First-principles data

crystal, method, "κL along the highest-κ direction at 300 K (r2SCAN, BTE) [W m-1 K-1]"
α-titanium nitride bromide, r2SCAN+rVV10, 17.57